## I41md TaP(101) on P4bm Ba2TiSi2O8(110)
r2SCAN+rVV10 results
shortest nearest-neighbour distance across the interface: 1.94 angstrom